First-principles data

Na3CeHo2S6 (C2/m)
functional: DFT-r2SCAN
total magnetization excluding the 4f moments of holmium: 0.00 μB per formula unit